Calculated properties

r2SCAN predicts that orthorhombic magnesium tetraborate (MgB4O7) (Pmn2_1, #31) has a cell volume V of 193.9 Å³, a number of formula units Z of 2 and a volume per atom of 8.080 Å³.
r2SCAN gives V4Al5 (C2/m) a volume of the unit cell of 265.5 Å³ and a number of formula units Z of 2.
HSE06 gives tetragonal Al4Cu5Ta (P4/mmm, #123) a volume of the unit cell (10 atoms) of 135.1 Å³.
PBEsol predicts that hexagonal PtTe (P6_3/mmc, #194) has a unit-cell volume (Z = 2) of 85.55 Å³ and a volume per atom of 21.39 Å³.